Task: estimate the r2SCAN meta-GGA result for LaCuAu$_2$ in C2/c.
Answer: states at Fermi level with spin-orbit coupling 0.57 per eV per atom

Task: estimate the r2SCAN meta-GGA result for Ti$_2$TaNb$_8$ in C2/m.
Answer: quadrupole coupling size (Ta) 177 MHz and highest NQR line (Ta) 36.9 MHz

Task: estimate the r2SCAN meta-GGA result for a neutral calcium vacancy defect (VCa) in CaCu$_2$O$_3$ in Cmmm (Ca-rich conditions).
Answer: defect formation energy 7.28 eV

Task: estimate the r2SCAN+rVV10 result for Sb-121 Mossbauer data on Cs$_2$BiSb$_2$ in Fmmm.
Answer: isomer shift against InSb (Sb) -1.03 mm/s, quadrupole coupling (Sb) 12.41 mm/s, field gradient Vzz (Sb) -28.3 ×10²¹ V/m² and field gradient's asymmetry (Sb) 0.49

Q: What does r2SCAN meta-GGA give for HfPd12In3 in P4/mmm?
A: The mean interband ε2 from 800 to 2500 nm is 32.

Q: What does HSE06 with spin–orbit coupling give for CuMg$_2$InSe$_4$ in Cm?
A: The undoped Seebeck coefficient with scattering by density of states (600 K) is -835 μV/K and the undoped Seebeck coefficient with scattering by density of states (900 K) is -550 μV/K.

Task: estimate the r2SCAN with HSE06 band edges result for interstitial H in LiPrO2 in P21/c (in the growth that favours it most).
Answer: formation energy with Fermi level in mid gap 0.86 eV

Task: estimate the r2SCAN meta-GGA result for Co$_7$Pt in Fm-3m.
Answer: energy of formation -0.01 eV/atom

Q: What does r2SCAN meta-GGA give for Sc$_2$VCo$_3$ in R-3m?
A: The phonon-limited resistivity at 300 K along the best direction in r2SCAN is 13.71 μΩ cm.

Task: estimate the r2SCAN+SOC result for IrGe in Pnma.
Answer: density of states within about 0.4 eV of the Fermi level 0.516 states/eV per atom

Q: What does DFT (PBEsol) give for SrZnCl$_4$(001) in I4$_1$/a (film thickness 10.7 Å)?
A: The surface electron affinity is 3.07 eV.

Task: estimate the r2SCAN shifted to the HSE06 gap result for Rb$_2$KAl$_3$F$_{12}$ in R-3m.
Answer: refractive index at long wavelengths 1.38, electronic permittivity 1.92, refractive index at 589 nm 1.39, birefringence at long wavelengths 0.000, birefringence at 589 nm 0.000 and Abbe number 130

Q: What does r2SCAN with HSE06 band edges give for a native sulfur interstitial (S$_{\mathrm{i}}$) in YPS$_4$ in I4$_1$/acd (at the allowed chemical potentials that minimize its formation energy) (remark: further charges may be stable)?
A: The formation energy with Fermi level in mid gap is 1.36 eV.

Q: What does r2SCAN meta-GGA give for Nb4InC2Sb in P-6m2?
A: The field gradient Vzz (Sb) is -16.0 ×10²¹ V/m², the field gradient's asymmetry (Sb) is 0.00, the quadrupole coupling size (Sb) is 210 MHz and the highest NQR line (Sb) is 63.1 MHz.

Q: What does r2SCAN+rVV10 give for K$_2$NaBP$_2$ in C2/m (at a temperature of 300 K)?
A: The cubic forces at classical thermal displacements percent of harmonic is 22.

Task: estimate the DFT (PBEsol) result for Mg$_3$AgAl$_3$Ge$_2$ in P-62m (remark: without LO-TO splitting).
Answer: top optical phonon 309 cm-1